At the DFT (PBEsol) level, orthorhombic ordered W<sub>0.5</sub>Mo<sub>0.5</sub>Ge<sub>2</sub> [Cmmm] shows a bulk resistivity at room temperature of 35.0 μΩ-cm.
At the DFT (r2SCAN) level, tetragonal AuSrSi<sub>3</sub> [I4mm] shows an Im ε<sub>inter</sub> at ħω = 3 eV of 19 and an Im ε<sub>inter</sub> at ħω = 5 eV of 8.0.
According to HISS+SOC, monoclinic ordered CsK<sub>0.5</sub>Rb<sub>0.5</sub>AuP [Pm] (under an applied pressure of 8 GPa) has a wavenumber of the lowest-lying optical phonon at the Brillouin zone centre (negative if imaginary) of 55.52 cm⁻¹.
According to PET-OMat-S (machine-learned potential), monoclinic NiV<sub>5</sub> [P2/m] (+0.5% biaxial strain parallel to (001)) has a wavenumber of the lowest-lying optical phonon at the Brillouin zone centre (negative if imaginary) of 145.6 cm⁻¹.
At the r2SCAN+rVV10 level, S substituting for P (site 1 of 2) in In6P2As3Sb [P1] (1 in 4) (remark: doubtful) shows a substitution energy E<sub>sub</sub> of -0.17 eV.
According to hybrid DFT (HSE06), Ca2Ti2SnSiO10 [C2] (+2.25% biaxial strain in the (010) plane, other dimensions held) (remark: without LO-TO splitting) has a top zone-centre optical mode of 915 cm⁻¹.
According to DFT (r2SCAN), orthorhombic MnCr<sub>5</sub>Ta<sub>6</sub> [Immm] (remark: metallic, and in good metals electrons carry most of the heat) has a B/G of 2.45, a P-wave velocity V<sub>P</sub> of 4.99 km/s, a transverse acoustic velocity of 2.57 km/s, a mean sound velocity v<sub>m</sub> of 2.87 km/s, a Θ<sub>D</sub> of 349 K and a lower limit of lattice thermal conductivity of 0.94 W/(m K).
According to DFT (r2SCAN), the (110) rutile vanadium dioxide surface (film thickness 6.4 Å) has an E<sub>surf</sub> of 0.30 J m-2.
At the hybrid DFT (HSE06) level, orthorhombic SrH<sub>2</sub>F<sub>4</sub> [Fddd] (keeping the CaH<sub>2</sub>F<sub>4</sub> lattice) shows a calculated band gap of 10.41 eV.
According to DFT (r2SCAN), tetragonal CuPd<sub>2</sub>Co [P4/mmm] has an atomic volume of 13.2 Å3/atom.
According to DFT (r2SCAN), orthorhombic CdAu<sub>5</sub>Li<sub>6</sub> [Immm] has a mean Bader effective charge Q<sub>B</sub> of Li of 0.86 e, a mean Bader effective charge Q<sub>B</sub> of Au of -1.01 e and a mean Bader effective charge Q<sub>B</sub> of Cd of -0.10 e.
At the HSE06 with spin–orbit coupling level, valence-band holes in rhombohedral ordered Mg<sub>0.5</sub>Cd<sub>0.5</sub>Te [R3m] shows a S (900 K, doping 1e+18 cm⁻³) of 640 μV/K, a S (900 K, doping 1e+19 cm⁻³) of 442 μV/K, a S (900 K, doping 1e+20 cm⁻³) of 253 μV/K and a S (900 K, doping 1e+21 cm⁻³) of 96 μV/K.
According to DFT (r2SCAN), tetragonal SnRh<sub>6</sub>Hf [P4/mmm] has a formation energy per atom of -0.53 eV atom⁻¹.
According to DFT (r2SCAN), ScPd9In2 [P4/mmm] has a shear elastic modulus of 47.6 GPa, a tensile modulus of 130 GPa, a Poisson's coefficient ν of 0.36, a mass density of 10.7 g/cm^3, a bulk modulus (K) of 160 GPa and a universal anisotropy index (5G_V/G<sub>R</sub> + K<sub>V</sub>/K<sub>R</sub> − 6) of 1.9.
According to r2SCAN+rVV10 with HSE06 band edges, single-layer α-In<sub>2</sub>Se<sub>3</sub> (octahedral In down) in contact with CuZn(110) (remark: the sheet didn't stay whole; this method failed a lab check: a barrier's change between two contacts, against spectra) has an E<sub>c</sub> − E<sub>F</sub> at the interface of -0.363 eV and an E<sub>F</sub> − E<sub>v</sub> at the interface of 1.90 eV.
According to DFT (r2SCAN), MgAg6In5 [C2/m] has a reflectivity at 450 nm of 81 %, a reflectivity at 550 nm of 82 %, a reflectivity at 633 nm of 81 % and a reflectivity at 650 nm of 81 %.